Cr3Ru13Si16 (space group R3)
functional: r²SCAN
unit cell volume (hexagonal axes, Z = 3): 1238 Å³

Li2TcCl6 (space group C2/m)
functional: r²SCAN+rVV10
volume of the unit cell (Z = 2): 380.0 Å³

LuOCl (space group P4/nmm)
functional: HSE06
conventional cell volume (Z = 2): 112.3 Å³
volume per atom: 18.72 Å³

HfCrNb2C4 (space group C2/m)
functional: MACE-MPA-0 (machine-learned potential)
volume of the conventional unit cell (16 atoms): 176.5 Å³

PbSnF4 (space group R-3m)
functional: r²SCAN+rVV10
unit-cell volume (hexagonal axes, Z = 3): 299.5 Å³

KLi2As (space group Pmmn)
functional: TM
unit cell volume (Z = 2): 179.4 Å³
volume per atom: 22.43 Å³

Cs2CdGe3Se8 (space group P212121)
functional: LAK
unit cell volume: 1887 Å³
number of atoms in the cell: 56

Lu2Si2O7 (space group C2/m)
functional: SevenNet-l3i5 (machine-learned potential)
unit cell volume: 279.4 Å³
number of formula units Z: 2

NiAs-type CrSb (space group P63/mmc)
functional: LDA
cell volume: 74.14 Å³
number of formula units Z: 2

Fe4Co2SiGe (space group P-4m2)
functional: r²SCAN
volume of the unit cell: 89.16 Å³
number of formula units Z: 1
volume per atom: 11.14 Å³

Mg4Mo3WN8 (space group Imm2)
functional: SevenNet-0 (machine-learned potential)
unit-cell volume (32 atoms): 315.7 Å³

Ti2Ir5AlB2 (space group P4/mbm)
functional: r²SCAN
unit cell volume: 255.8 Å³
number of formula units Z: 2

NaGaBi (space group C2/m)
functional: PBEsol
remark: doubtful
cell volume (12 atoms): 341.2 Å³

Cd3Zn5Te8 (space group R3m)
functional: PBEsol
volume of the unit cell (hexagonal axes): 1451 Å³
number of formula units Z: 3
volume per atom: 30.23 Å³

NbS2 (space group P-6m2)
functional: vdW-DF-C09
cell volume (Z = 4): 221.5 Å³

Rb4MgP2 (space group R-3m)
functional: HSEsol
cell volume (hexagonal axes, 21 atoms): 834.5 Å³

Cd2InN (space group Cmcm)
functional: PBE
conventional cell volume (Z = 4): 332.7 Å³

CrB-type SrGe
functional: r²SCAN
unit cell volume: 230.4 Å³
number of formula units Z: 4
volume per atom: 28.80 Å³

BaAuSi3 (space group I4mm)
functional: r²SCAN
unit-cell volume: 206.4 Å³
number of formula units Z: 2

Fr2MoOCl5 (space group I4mm)
functional: r²SCAN
volume of the conventional unit cell (18 atoms): 572.3 Å³

Zr5C2N3 (space group R-3m)
functional: PET-MAD-S 1.6 (machine-learned potential)
unit-cell volume (hexagonal axes, Z = 3): 375.7 Å³

In2Ga2AlAs2Sb3 (space group Cm)
functional: MACE-MPA-0+D3(BJ) (machine-learned potential)
unit cell volume: 567.9 Å³
number of formula units Z: 2

La3SiBi2 (space group Cmcm)
functional: r²SCAN
unit cell volume: 813.4 Å³
number of formula units Z: 4

In3NPAs (space group P3m1)
functional: r²SCAN
unit-cell volume (Z = 1): 138.0 Å³

Zn2SnGeSb4 (space group I-4)
functional: PBEsol0
cell volume V (16 atoms): 465.2 Å³

CoPtSi2 (space group P4mm)
functional: PET-OMat-S (machine-learned potential)
unit cell volume: 52.28 Å³
number of atoms in the cell: 4

Ge2ZrHfO6 (space group Amm2)
functional: SevenNet-l3i5 (machine-learned potential)
volume of the unit cell (20 atoms): 290.6 Å³

NbW6 (space group R-3m)
functional: HSE12s
volume of the unit cell (hexagonal axes): 335.9 Å³
number of formula units Z: 3

Ba2CaPbSe4 (space group P2/m)
functional: PBEsol
cell volume V: 247.2 Å³
number of formula units Z: 1

Mo3Mg (space group Pm-3n)
functional: LDA
cell volume: 120.9 Å³
number of atoms in the cell: 8

Ta5NbIn2 (space group I4/mmm)
functional: HSE06
cell volume V: 299.4 Å³
number of atoms in the cell: 16
volume per atom: 18.72 Å³

NiSc2O5 (space group P21/m)
functional: r²SCAN+U
unit cell volume (16 atoms): 176.6 Å³